Within DFT-r2SCAN, silver chromium disulfide in P6$_3$/mmc is found to have a computed band gap of 1.36 eV.

Rb$_3$Pa$_2$S$_5$Br$_2$ in I4/mmm was studied in DFT-HSE06, where its computed band gap equals 0.00 eV.

Within DFT-HSE06, SnB$_4$S$_7$ in Pmn2$_1$ is found to have a computed band gap of 3.02 eV.

RbCu$_4$P$_3$ in R$\bar{3}$m was studied in DFT (LDA), where its computed band gap equals 0.00 eV.

Within DFT-HSE06, AgZnSiO$_2$(BO$_3$) in I$\bar{4}$ is found to have a computed band gap of 3.84 eV.

Within BEEF-vdW, CsDyZnTe$_3$ in Cmcm (remark: 4f levels left out) is found to have a computed band gap of 1.46 eV. Experiment gives it a band gap of 2.12 eV (approximate value).

Within HSEsol, Ge5Si3Se8S8 in P222 is found to have a computed band gap of 2.45 eV.

Ca$_3$MgZn in Pm$\bar{3}$m was studied in DFT-r2SCAN, where its computed band gap equals 0.00 eV.

neptunium disilicide in I4$_1$/amd was studied in DFT-r2SCAN, where its computed band gap equals 0.00 eV.

Pt$_5$Pd$_7$ in Cm was studied in DFT-r2SCAN, where its computed band gap equals 0.00 eV.

BiTa7O19 in P-6c2 was studied in DFT-HSE06, where its computed band gap equals 4.47 eV.

In$_2$SiO$_3$ in Cmc2$_1$ was studied in DFT-r2SCAN, where its computed band gap equals 1.56 eV.

Within DFT-HSE06, BaPtRuO$_6$ in P312 is found to have a computed band gap of 0.00 eV.

Within DFT-HSE06, the (001) surface of SrCa2Ir in Cmcm (18.4 Å film) is found to have a computed band gap of 0.00 eV.

Within QSGW, SrPbTeO6 in P312 is found to have a computed band gap of 4.90 eV.

Within HSE06+D3(BJ), Hf$_2$PtTe$_6$ in R$\bar{3}$ is found to have a computed band gap of 0.28 eV.